Simulation summary

- BaMg6Sn6 (Immm): DFT-r2SCAN unit cell volume (Z = 2) 669.0 Å³
- Sr3NbO5 (P4/mmm, no. 123): r2SCAN+rVV10 unit cell volume 138.8 Å³, number of atoms in the cell 9
- K4Au4Se3S (Pm, no. 6): PET-MAD-S 1.6 (machine-learned potential) unit cell volume (12 atoms) 392.3 Å³
- Ag (Fm-3m): SCAN unit cell volume (4 atoms) 68.08 Å³
- YSc3BiTe3 (Amm2, no. 38): PET-MAD-S 1.6 (machine-learned potential) unit cell volume 430.7 Å³, number of atoms in the cell 16, volume per atom 26.92 Å³
- CuAl2 (I4/mmm, no. 139): DFT (LDA) unit cell volume 82.98 Å³, number of atoms in the cell 6
- Ag2V2F15 (P-1, no. 2): r2SCAN+U unit cell volume (Z = 1) 296.2 Å³
- La5AuS8 (I-4, no. 82): DFT-r2SCAN unit cell volume (Z = 2) 664.9 Å³, volume per atom 23.75 Å³